First-principles data

Crystal & Space group & Theory & Lowest Γ-point optical phonon frequency from a machine-learned potential (negative if imaginary) [1/cm] & Highest zone-centre mode wavenumber from an ML force field neglecting LO/TO splitting [1/cm] & Lowest phonon frequency at cell-doubling wavevectors from a machine-learning potential (negative if imaginary) [1/cm] & Frequency of the most unstable phonon mode with a machine-learned interatomic potential (negative, or 0 if all modes are stable) [1/cm] & Maximum phonon frequency (machine-learning potential) [1/cm] & First moment of the normalised phonon DOS from a machine-learned potential [1/cm] \\
\hline
ZrV2O5 & Cmcm & PET-OMat, harmonic, on a structure that the potential relaxed and DFT didn't & 109 & 704 & 62 & 0 & 759 & 355 \\
ErHf2Sn & Cmcm & a learned potential, harmonic, on a structure that the potential relaxed and DFT didn't & 58 & 165 & 25 & 0 & 166 & 112 \\
Sr₃BiO₅ & P1, no. 1 & PET-MAD, harmonic, on a structure that the potential relaxed and DFT didn't & 49 & 645 & 33 & 0 & 652 & 255 \\
NaGaCr₂O₄ & R3m, no. 160 & PET-OMat, harmonic, on a structure that the potential relaxed and DFT didn't & 20 & 666 & 8 & 0 & 666 & 345 \\